{"compound": "Si(SeO3)2", "space_group": "#14", "method": "r2SCAN", "isochoric heat capacity (50 K) [J/(mol K)]": 18.9, "isochoric heat capacity (100 K) [J/(mol K)]": 53.1, "isochoric heat capacity (200 K) [J/(mol K)]": 112.5, "isochoric heat capacity (298 K) [J/(mol K)]": 151.2, "isochoric heat capacity (600 K) [J/(mol K)]": 199.8, "isochoric heat capacity (1000 K) [J/(mol K)]": 215.1}